formula & space group & case & functional & remark & result \\
\hline
CaZn3O4 & Amm2 & holes & HSE06 + SOC & - & absolute Seebeck coefficient S(T = 600 K) at doping level N = 1e+18 cm⁻³ 773 μV/K; absolute Seebeck coefficient S(T = 600 K) at doping level N = 1e+19 cm⁻³ 575 μV/K; absolute Seebeck coefficient S(T = 600 K) at doping level N = 1e+20 cm⁻³ 379 μV/K; absolute Seebeck coefficient S(T = 600 K) at doping level N = 1e+21 cm⁻³ 195 μV/K \\
MnAlSi & Pnma & free holes & r2SCAN + SOC & The undoped crystal's own electrons and holes change the coefficient by 10 μV/K or more up to 10¹⁸ per cm³ at 600 K and up to 10¹⁹ at 900 K, and the second set's often at heavier doping and lower temperature too. Those values, of which some even have their sign reversed, hang on the gap, and on giving electrons and holes the same relaxation time & absolute Seebeck coefficient S(T = 600 K) at doping level N = 1e+18 cm⁻³ 653 μV/K; absolute Seebeck coefficient S(T = 600 K) at doping level N = 1e+19 cm⁻³ 510 μV/K; absolute Seebeck coefficient S(T = 600 K) at doping level N = 1e+20 cm⁻³ 314 μV/K; absolute Seebeck coefficient S(T = 600 K) at doping level N = 1e+21 cm⁻³ 135 μV/K \\
Mg₂Si₂As₃P & C2 & free holes & r2SCAN + SOC & - & absolute Seebeck coefficient S(T = 600 K) at doping level N = 1e+18 cm⁻³ 600 μV/K; absolute Seebeck coefficient S(T = 600 K) at doping level N = 1e+19 cm⁻³ 408 μV/K; absolute Seebeck coefficient S(T = 600 K) at doping level N = 1e+20 cm⁻³ 249 μV/K; absolute Seebeck coefficient S(T = 600 K) at doping level N = 1e+21 cm⁻³ 127 μV/K \\
CdGa₄As₄S & R3m & free carriers (electrons) & r2SCAN + SOC & - & absolute Seebeck coefficient S(T = 600 K) at doping level N = 1e+18 cm⁻³ -240 μV/K; absolute Seebeck coefficient S(T = 600 K) at doping level N = 1e+19 cm⁻³ -96 μV/K \\
Sr2LaTaO6 & P21/c & electrons & HSE06 + SOC & - & absolute Seebeck coefficient S(T = 600 K) at doping level N = 1e+18 cm⁻³ -603 μV/K; absolute Seebeck coefficient S(T = 600 K) at doping level N = 1e+19 cm⁻³ -408 μV/K; absolute Seebeck coefficient S(T = 600 K) at doping level N = 1e+20 cm⁻³ -232 μV/K; absolute Seebeck coefficient S(T = 600 K) at doping level N = 1e+21 cm⁻³ -128 μV/K \\
copper tungsten selenide (Cu₂WSe₄) & P4̄2m & free holes & HSE06 + SOC & - & absolute Seebeck coefficient S(T = 600 K) at doping level N = 1e+18 cm⁻³ 678 μV/K; absolute Seebeck coefficient S(T = 600 K) at doping level N = 1e+19 cm⁻³ 480 μV/K; absolute Seebeck coefficient S(T = 600 K) at doping level N = 1e+20 cm⁻³ 288 μV/K; absolute Seebeck coefficient S(T = 600 K) at doping level N = 1e+21 cm⁻³ 122 μV/K \\
AgScMo₂O₈ & P3̄m1 & free carriers (electrons) & r2SCAN + SOC & - & absolute Seebeck coefficient S(T = 600 K) at doping level N = 1e+18 cm⁻³ -788 μV/K; absolute Seebeck coefficient S(T = 600 K) at doping level N = 1e+19 cm⁻³ -590 μV/K; absolute Seebeck coefficient S(T = 600 K) at doping level N = 1e+20 cm⁻³ -392 μV/K; absolute Seebeck coefficient S(T = 600 K) at doping level N = 1e+21 cm⁻³ -198 μV/K \\
BaIn₂P₂ & P2₁/m & free carriers (electrons) & r2SCAN + SOC & The undoped crystal's own electrons and holes change the coefficient by 10 μV/K or more up to 10¹⁸ per cm³ at 900 K, and the second set's often at heavier doping and lower temperature too. Those values hang on the gap, and on giving electrons and holes the same relaxation time. r2SCAN usually makes a gap too narrow. HSE06 gives these bands a gap of 0.96 eV & absolute Seebeck coefficient S(T = 600 K) at doping level N = 1e+18 cm⁻³ -488 μV/K; absolute Seebeck coefficient S(T = 600 K) at doping level N = 1e+19 cm⁻³ -294 μV/K; absolute Seebeck coefficient S(T = 600 K) at doping level N = 1e+20 cm⁻³ -124 μV/K \\
BaHgSn & P63/mmc & electrons & HSE06 + SOC & - & absolute Seebeck coefficient S(T = 600 K) at doping level N = 1e+18 cm⁻³ -15 μV/K; absolute Seebeck coefficient S(T = 600 K) at doping level N = 1e+19 cm⁻³ -18 μV/K; absolute Seebeck coefficient S(T = 600 K) at doping level N = 1e+20 cm⁻³ -51 μV/K; absolute Seebeck coefficient S(T = 600 K) at doping level N = 1e+21 cm⁻³ -77 μV/K \\
CuPt-ordered In2AsP & R3m & electrons & HSE06 + SOC & - & absolute Seebeck coefficient S(T = 600 K) at doping level N = 1e+18 cm⁻³ -229 μV/K; absolute Seebeck coefficient S(T = 600 K) at doping level N = 1e+19 cm⁻³ -87 μV/K \\
In₃SiF₇ & Cm & free holes & HSE06 + SOC & - & absolute Seebeck coefficient S(T = 600 K) at doping level N = 1e+18 cm⁻³ 698 μV/K; absolute Seebeck coefficient S(T = 600 K) at doping level N = 1e+19 cm⁻³ 500 μV/K; absolute Seebeck coefficient S(T = 600 K) at doping level N = 1e+20 cm⁻³ 302 μV/K; absolute Seebeck coefficient S(T = 600 K) at doping level N = 1e+21 cm⁻³ 108 μV/K \\
Zr₄O₅N₂ & I4cm & free holes & HSE06 + SOC & - & absolute Seebeck coefficient S(T = 600 K) at doping level N = 1e+18 cm⁻³ 731 μV/K; absolute Seebeck coefficient S(T = 600 K) at doping level N = 1e+19 cm⁻³ 533 μV/K; absolute Seebeck coefficient S(T = 600 K) at doping level N = 1e+20 cm⁻³ 335 μV/K; absolute Seebeck coefficient S(T = 600 K) at doping level N = 1e+21 cm⁻³ 138 μV/K \\
SrBiO₃ & P2₁/c & free carriers (electrons) & r2SCAN + SOC & The undoped crystal's own electrons and holes change the coefficient by 10 μV/K or more up to 10¹⁸ per cm³ at 600 K and up to 10¹⁹ at 900 K, and the second set's often at heavier doping and lower temperature too. Those values hang on the gap, and on giving electrons and holes the same relaxation time. r2SCAN usually makes a gap too narrow. HSE06 gives these bands a gap of 1.06 eV & absolute Seebeck coefficient S(T = 600 K) at doping level N = 1e+18 cm⁻³ -459 μV/K; absolute Seebeck coefficient S(T = 600 K) at doping level N = 1e+19 cm⁻³ -306 μV/K; absolute Seebeck coefficient S(T = 600 K) at doping level N = 1e+20 cm⁻³ -154 μV/K; absolute Seebeck coefficient S(T = 600 K) at doping level N = 1e+21 cm⁻³ -69 μV/K \\
BaSr(SeO4)2 & R-3 & electrons & r2SCAN + SOC & - & absolute Seebeck coefficient S(T = 600 K) at doping level N = 1e+18 cm⁻³ -508 μV/K; absolute Seebeck coefficient S(T = 600 K) at doping level N = 1e+19 cm⁻³ -312 μV/K; absolute Seebeck coefficient S(T = 600 K) at doping level N = 1e+20 cm⁻³ -135 μV/K \\
coulsellite (Na₃CaMg₃AlF₁₄) & - & free carriers (electrons) & HSE06 + SOC & - & absolute Seebeck coefficient S(T = 600 K) at doping level N = 1e+18 cm⁻³ -509 μV/K; absolute Seebeck coefficient S(T = 600 K) at doping level N = 1e+19 cm⁻³ -313 μV/K; absolute Seebeck coefficient S(T = 600 K) at doping level N = 1e+20 cm⁻³ -133 μV/K \\
Th₂Re₂Si₂C & C2/m & free holes & HSE06 + SOC & - & absolute Seebeck coefficient S(T = 600 K) at doping level N = 1e+18 cm⁻³ -17 μV/K; absolute Seebeck coefficient S(T = 600 K) at doping level N = 1e+19 cm⁻³ -16 μV/K; absolute Seebeck coefficient S(T = 600 K) at doping level N = 1e+20 cm⁻³ -10 μV/K; absolute Seebeck coefficient S(T = 600 K) at doping level N = 1e+21 cm⁻³ 42 μV/K \\
BaCrO4 & Pnma & holes & r2SCAN + SOC & The holes are so heavy that they may hop rather than move in bands, which the calculation assumes & absolute Seebeck coefficient S(T = 600 K) at doping level N = 1e+18 cm⁻³ 823 μV/K; absolute Seebeck coefficient S(T = 600 K) at doping level N = 1e+19 cm⁻³ 625 μV/K; absolute Seebeck coefficient S(T = 600 K) at doping level N = 1e+20 cm⁻³ 427 μV/K; absolute Seebeck coefficient S(T = 600 K) at doping level N = 1e+21 cm⁻³ 234 μV/K \\
chalcopyrite copper gallium diselenide & - & free holes & HSE06 + SOC & - & absolute Seebeck coefficient S(T = 600 K) at doping level N = 1e+18 cm⁻³ 601 μV/K; absolute Seebeck coefficient S(T = 600 K) at doping level N = 1e+19 cm⁻³ 406 μV/K; absolute Seebeck coefficient S(T = 600 K) at doping level N = 1e+20 cm⁻³ 228 μV/K; absolute Seebeck coefficient S(T = 600 K) at doping level N = 1e+21 cm⁻³ 102 μV/K \\
Ti₉SnO₂₀ & C2/m & free holes & r2SCAN + SOC & - & absolute Seebeck coefficient S(T = 600 K) at doping level N = 1e+18 cm⁻³ 665 μV/K; absolute Seebeck coefficient S(T = 600 K) at doping level N = 1e+19 cm⁻³ 467 μV/K; absolute Seebeck coefficient S(T = 600 K) at doping level N = 1e+20 cm⁻³ 271 μV/K; absolute Seebeck coefficient S(T = 600 K) at doping level N = 1e+21 cm⁻³ 95 μV/K \\
tetragonal hafnium oxide & - & free carriers (electrons) & HSE06 + SOC & - & absolute Seebeck coefficient S(T = 600 K) at doping level N = 1e+18 cm⁻³ -621 μV/K; absolute Seebeck coefficient S(T = 600 K) at doping level N = 1e+19 cm⁻³ -424 μV/K; absolute Seebeck coefficient S(T = 600 K) at doping level N = 1e+20 cm⁻³ -237 μV/K; absolute Seebeck coefficient S(T = 600 K) at doping level N = 1e+21 cm⁻³ -100 μV/K \\
Sr₂LaGaO₅ & Fmmm & free holes & r2SCAN + SOC & - & absolute Seebeck coefficient S(T = 600 K) at doping level N = 1e+18 cm⁻³ 708 μV/K; absolute Seebeck coefficient S(T = 600 K) at doping level N = 1e+19 cm⁻³ 510 μV/K; absolute Seebeck coefficient S(T = 600 K) at doping level N = 1e+20 cm⁻³ 315 μV/K; absolute Seebeck coefficient S(T = 600 K) at doping level N = 1e+21 cm⁻³ 144 μV/K \\
CdBeS₂ & Pmc2₁ & free holes & r2SCAN + SOC & - & absolute Seebeck coefficient S(T = 600 K) at doping level N = 1e+18 cm⁻³ 602 μV/K; absolute Seebeck coefficient S(T = 600 K) at doping level N = 1e+19 cm⁻³ 405 μV/K; absolute Seebeck coefficient S(T = 600 K) at doping level N = 1e+20 cm⁻³ 217 μV/K; absolute Seebeck coefficient S(T = 600 K) at doping level N = 1e+21 cm⁻³ 90 μV/K \\
anti-NiAs-type rhodium monoboride & - & free carriers (electrons) & HSE06 + SOC & - & absolute Seebeck coefficient S(T = 600 K) at doping level N = 1e+18 cm⁻³ 0 μV/K; absolute Seebeck coefficient S(T = 600 K) at doping level N = 1e+19 cm⁻³ 0 μV/K; absolute Seebeck coefficient S(T = 600 K) at doping level N = 1e+20 cm⁻³ 0 μV/K; absolute Seebeck coefficient S(T = 600 K) at doping level N = 1e+21 cm⁻³ 0 μV/K \\
Rb₆Si₂O₇ & P2₁/c & free holes & r2SCAN + SOC & The holes are so heavy that they may hop rather than move in bands, which the calculation assumes & absolute Seebeck coefficient S(T = 600 K) at doping level N = 1e+18 cm⁻³ 743 μV/K; absolute Seebeck coefficient S(T = 600 K) at doping level N = 1e+19 cm⁻³ 544 μV/K; absolute Seebeck coefficient S(T = 600 K) at doping level N = 1e+20 cm⁻³ 346 μV/K; absolute Seebeck coefficient S(T = 600 K) at doping level N = 1e+21 cm⁻³ 149 μV/K \\
Cs₂Li₂TiO₄ & P1̄ & free holes & r2SCAN + SOC & The holes are so heavy that they may hop rather than move in bands, which the calculation assumes & absolute Seebeck coefficient S(T = 600 K) at doping level N = 1e+18 cm⁻³ 779 μV/K; absolute Seebeck coefficient S(T = 600 K) at doping level N = 1e+19 cm⁻³ 581 μV/K; absolute Seebeck coefficient S(T = 600 K) at doping level N = 1e+20 cm⁻³ 383 μV/K; absolute Seebeck coefficient S(T = 600 K) at doping level N = 1e+21 cm⁻³ 185 μV/K \\
spinel Y₂ZnSe₄ & - & free carriers (electrons) & r2SCAN + SOC & The undoped crystal's own electrons and holes change the coefficient by 10 μV/K or more up to 10¹⁸ per cm³ at 600 K and up to 10¹⁹ at 900 K, and the second set's often at heavier doping and lower temperature too. Those values hang on the gap, and on giving electrons and holes the same relaxation time. r2SCAN usually makes a gap too narrow. HSE06 gives these bands a gap of 0.91 eV & absolute Seebeck coefficient S(T = 600 K) at doping level N = 1e+18 cm⁻³ -373 μV/K; absolute Seebeck coefficient S(T = 600 K) at doping level N = 1e+19 cm⁻³ -201 μV/K; absolute Seebeck coefficient S(T = 600 K) at doping level N = 1e+20 cm⁻³ -70 μV/K \\
Sb₄Se₃ & R3̄m & free carriers (electrons) & r2SCAN + SOC & The undoped crystal's own electrons and holes change the coefficient by 10 μV/K or more up to 10²⁰ per cm³ at 300 K, up to 10²⁰ at 600 K and up to 10²⁰ at 900 K, and the second set's often at heavier doping and lower temperature too. Those values, of which some even have their sign reversed, hang on the overlap, and on giving electrons and holes the same relaxation time. r2SCAN can close a real gap. HSE06 gives these bands no gap & absolute Seebeck coefficient S(T = 600 K) at doping level N = 1e+18 cm⁻³ 26 μV/K; absolute Seebeck coefficient S(T = 600 K) at doping level N = 1e+19 cm⁻³ 26 μV/K; absolute Seebeck coefficient S(T = 600 K) at doping level N = 1e+20 cm⁻³ 16 μV/K; absolute Seebeck coefficient S(T = 600 K) at doping level N = 1e+21 cm⁻³ -63 μV/K \\
Sr₂SeS & P4/mmm & free holes & r2SCAN + SOC & - & absolute Seebeck coefficient S(T = 600 K) at doping level N = 1e+18 cm⁻³ 615 μV/K; absolute Seebeck coefficient S(T = 600 K) at doping level N = 1e+19 cm⁻³ 418 μV/K; absolute Seebeck coefficient S(T = 600 K) at doping level N = 1e+20 cm⁻³ 230 μV/K; absolute Seebeck coefficient S(T = 600 K) at doping level N = 1e+21 cm⁻³ 99 μV/K \\
Ag2CdO4 & I41/amd & holes & r2SCAN + SOC & The undoped crystal's own electrons and holes change the coefficient by 10 μV/K or more up to 10¹⁸ per cm³ at 600 K and up to 10²⁰ at 900 K, and the second set's often at heavier doping and lower temperature too. Those values, of which some even have their sign reversed, hang on the gap, and on giving electrons and holes the same relaxation time. r2SCAN usually makes a gap too narrow. HSE06 gives these bands a gap of 1.99 eV & absolute Seebeck coefficient S(T = 600 K) at doping level N = 1e+18 cm⁻³ 591 μV/K; absolute Seebeck coefficient S(T = 600 K) at doping level N = 1e+19 cm⁻³ 629 μV/K; absolute Seebeck coefficient S(T = 600 K) at doping level N = 1e+20 cm⁻³ 434 μV/K; absolute Seebeck coefficient S(T = 600 K) at doping level N = 1e+21 cm⁻³ 238 μV/K \\
Cs₂Pb(NO₃)₂Cl₂ & I4₁/amd & free holes & HSE06 + SOC & - & absolute Seebeck coefficient S(T = 600 K) at doping level N = 1e+18 cm⁻³ 524 μV/K; absolute Seebeck coefficient S(T = 600 K) at doping level N = 1e+19 cm⁻³ 326 μV/K; absolute Seebeck coefficient S(T = 600 K) at doping level N = 1e+20 cm⁻³ 133 μV/K \\